## UCu$_3$K$_2$S$_5$ (space group Cmcm, orthorhombic)
r²SCAN results
phonon entropy at 50 K: 45 J/(mol K)
phonon entropy at 100 K: 135 J/(mol K)
phonon entropy at 200 K: 280 J/(mol K)
phonon entropy at 298 K: 381 J/(mol K)
phonon entropy at 600 K: 565 J/(mol K)
phonon entropy at 1000 K: 704 J/(mol K)

## NiTiGe$_2$ (space group P4/nmm, tetragonal)
r²SCAN results
energy above the convex hull: 122 meV/atom
cohesive energy per atom: 4.71 eV/atom
DOS(E$_F$): 0.63 per eV per atom
band-structure Sommerfeld coefficient γ$_{band}$: 5.92 mJ/(mol K²)
density: 7.21 g/cm³

## hexagonal lanthanum oxysulfide (La2O2S)
r²SCAN results
Cv (T = 50 K): 22.5 J/(mol K)
Cv (T = 100 K): 59.5 J/(mol K)
Cv (T = 200 K): 97.0 J/(mol K)
Cv (T = 298 K): 110.0 J/(mol K)
Cv (T = 600 K): 120.5 J/(mol K)
Cv (T = 1000 K): 123.5 J/(mol K)

## PtRu (space group P4/mmm, tetragonal)
PET-OMAD-S (machine-learned potential) results
mean coefficient of linear thermal expansion at T = 300 K: 8.193 ppm/°C
Grüneisen γ(300 K): 2.648
C$_p$ at 300 K: 48.48 J/(mol K)
standard entropy at 298.15 K: 67.60 J/(mol K)

## glassy Co-P-Zr (18 at.% P and 8 at.% Zr, balance Co)
r²SCAN results
remark: a learned potential made the glass
vibrational contribution to the entropy at 300 K: 3.48 k_B per atom
E$_{ZPE}$: 39.1 meV/atom

## Ni$_3$GeSe$_4$ (space group Pmm2, orthorhombic)
PBEsol+DMFT results
electronic heat capacity coefficient: 26.176 mJ/(mol K²)

## AgPtPd$_2$ (space group R$\bar{3}$m, rhombohedral)
r²SCAN results
energy above the convex hull: 31 meV/atom
cohesive energy per atom: 4.22 eV/atom
DOS(E$_F$): 0.99 per eV per atom
band-structure Sommerfeld coefficient γ$_{band}$: 9.36 mJ/(mol K²)
density: 13.83 g/cm³
spin-orbit-corrected formation energy per atom: -0.037 eV/atom

## amorphous W70Si30
r²SCAN results
remark: a learned potential made the glass
vibrational contribution to the entropy at 300 K: 3.86 k_B per atom
E$_{ZPE}$: 36.9 meV/atom

## Al$_6$NiCu$_3$Co$_2$ (space group Pm, monoclinic)
PBEsol+DMFT results
electronic heat capacity coefficient: 12.88 mJ/(mol K²)

## BiLa$_3$As (space group Pnma, orthorhombic)
r²SCAN+rVV10 results
energy above the convex hull: 44 meV/atom
cohesive energy per atom: 4.91 eV/atom
DOS(E$_F$): 0.51 per eV per atom
band-structure Sommerfeld coefficient γ$_{band}$: 6.00 mJ/(mol K²)
density: 7.21 g/cm³
spin-orbit-corrected formation energy per atom: -1.238 eV/atom

## Zr2Mo2C3 (space group C2/m)
r²SCAN, quasi-harmonic to first order, at constant pressure, with the electrons' part, if any results
r2SCAN isobaric heat capacity at 300 K: 135.8 J/(mol K)

## CaCu5-type Cu$_5$Sr
r²SCAN results
phonon entropy at 50 K: 22.8 J/(mol K)
phonon entropy at 100 K: 78.0 J/(mol K)
phonon entropy at 200 K: 163.8 J/(mol K)
phonon entropy at 298 K: 219.6 J/(mol K)
phonon entropy at 600 K: 322.2 J/(mol K)
phonon entropy at 1000 K: 397.8 J/(mol K)

## Pd$_5$TiSi (space group P4/mmm, tetragonal)
r²SCAN results
energy above the convex hull: 0.0 meV/atom
cohesive energy per atom: 4.96 eV/atom
DOS(E$_F$): 0.28 per eV per atom
band-structure Sommerfeld coefficient γ$_{band}$: 4.55 mJ/(mol K²)
density: 9.66 g/cm³

## SnCs$_2$Ge$_3$O$_9$ (space group P6$_3$/m, hexagonal)
r²SCAN results
phonon entropy at 50 K: 44 J/(mol K)
phonon entropy at 100 K: 120 J/(mol K)
phonon entropy at 200 K: 255 J/(mol K)
phonon entropy at 298 K: 358 J/(mol K)
phonon entropy at 600 K: 582 J/(mol K)
phonon entropy at 1000 K: 762 J/(mol K)

## hcp Ag (space group P63/mmc)
PET-OMAD-S (machine-learned potential) results
lowest q = 0 optical phonon frequency ν$_{opt}$ (minus sign if imaginary): 75.72 cm^-1
mean coefficient of linear thermal expansion at T = 300 K: 12.45 ppm/°C
CTE perpendicular to c at 300 K: 42.14 ppm/°C
CTE ∥ c at 300 K: -46.94 ppm/°C
Grüneisen γ(300 K): 1.768
C$_p$ at 300 K: 24.77 J/(mol K)
experimental value: Ag (Fm-3m): linear thermal expansion coefficient 19.3 10⁻⁶/K (273 to 373 K), linear thermal expansion coefficient 19.7 10⁻⁶/K, linear thermal expansion coefficient 19.6 10⁻⁶/K (298 to 373 K), heat capacity 25.9 J/(mol K) (293 K, approximate); Ag (close-packed, Fm-3m): Grüneisen parameter 2.4

## La2Rh12Sb7 (space group P-3)
r²SCAN results
energy above the convex hull: 0.0 meV/atom
cohesive energy per atom: 4.98 eV/atom
DOS(E$_F$): 0.76 per eV per atom
band-structure Sommerfeld coefficient γ$_{band}$: 37.8 mJ/(mol K²)
density: 10.02 g/cm³
spin-orbit-corrected formation energy per atom: -0.638 eV/atom